Calculated properties

r²SCAN gives ThAs (space group Fm-3m) a superconducting energy gap of 0.036 meV, a London penetration length of 44 nm, a coherence length of 2600 nm, a phonon-enhanced Sommerfeld coefficient of 5.0 mJ/(K² mol of formula units), a total DOS at the Fermi level (both spins) of 0.75 per eV per atom and a plasma frequency of 5.4 eV.